| compound | symmetry | functional | result |
|---|---|---|---|
| intermetallic Y2Pd2In | Immm | r²SCAN | distance to the convex hull 47 meV atom⁻¹; atomization energy per atom 4.64 eV/atom; density of states at the Fermi level 0.58 per eV per atom; unrenormalized Sommerfeld coefficient γ0 6.85 mJ/(mol K²); D_calc 7.61 g/cc |
| ordered Ba2.5Sr0.5Ga2 | C2/m | r²SCAN | distance to the convex hull 67 meV atom⁻¹; atomization energy per atom 2.67 eV/atom; density of states at the Fermi level 0.57 per eV per atom; unrenormalized Sommerfeld coefficient γ0 6.75 mJ/(mol K²); D_calc 4.05 g/cc |
| intermetallic TaCoNiIr | Pmmm | r²SCAN | distance to the convex hull 4 meV atom⁻¹; atomization energy per atom 6.52 eV/atom; density of states at the Fermi level 0.29 per eV per atom; unrenormalized Sommerfeld coefficient γ0 2.72 mJ/(mol K²); D_calc 15.64 g/cc; ΔHf (incl. SOC) -0.413 eV/atom |
| La6Sn3N2 (lanthanum tin nitride) | I4/mmm | r²SCAN | distance to the convex hull 0.0 meV atom⁻¹; atomization energy per atom 5.06 eV/atom; density of states at the Fermi level 0.14 per eV per atom; unrenormalized Sommerfeld coefficient γ0 3.6 mJ/(mol K²); D_calc 6.13 g/cc; ΔHf (incl. SOC) -1.161 eV/atom |
| La4PdZn | F-43m | r²SCAN | distance to the convex hull 48 meV atom⁻¹; atomization energy per atom 3.92 eV/atom; density of states at the Fermi level 0.93 per eV per atom; unrenormalized Sommerfeld coefficient γ0 13.14 mJ/(mol K²); D_calc 6.75 g/cc |
| Co2GaGe2 | P-3m1 | r²SCAN | distance to the convex hull 50 meV atom⁻¹; atomization energy per atom 4.08 eV/atom; density of states at the Fermi level 0.30 per eV per atom; unrenormalized Sommerfeld coefficient γ0 3.50 mJ/(mol K²); D_calc 8.23 g/cc |
| intermetallic Ca2Pd3CuAl4 | P-4m2 | r²SCAN | distance to the convex hull 52 meV atom⁻¹; atomization energy per atom 4.14 eV/atom; density of states at the Fermi level 0.46 per eV per atom; unrenormalized Sommerfeld coefficient γ0 10.9 mJ/(mol K²); D_calc 5.07 g/cc |
| YAg3Al2 | Cmcm | r²SCAN | distance to the convex hull 105 meV atom⁻¹; atomization energy per atom 3.55 eV/atom; density of states at the Fermi level 0.49 per eV per atom; unrenormalized Sommerfeld coefficient γ0 6.90 mJ/(mol K²); D_calc 6.67 g/cc |